{"compound": "Mg₃SSeTe", "space_group": "Cm", "method": "LDA", "volume of the unit cell [Å³]": 321.5, "number of formula units Z": 2}